Computed values

A vacancy on the oxygen sublattice (V_O) in BaO3Zn2 in Immm, #71 (Wyckoff position 4j (0.5, 0, 0.21), chemical potential limit giving the lowest defect formation energy) was studied in r2SCAN with HSE06 band edges (remark: further charges may be stable), where its formation energy (EF = Eg/2) equals -0.23 eV. trichloroethane (C2H3Cl3) in P21/c, #14 was studied in r2SCAN+rVV10, where its electron occupation of the 2p subshell per carbon atom equals 3.0, its electron occupation of the 1s subshell per hydrogen atom equals 0.7, its VBM-referenced center of mass of the occupied H 1s partial DOS equals -5.16 eV, its electron occupation of the 3p subshell per chlorine atom equals 5.1 and its VBM-referenced center of mass of the occupied Cl 3p partial DOS equals -1.65 eV.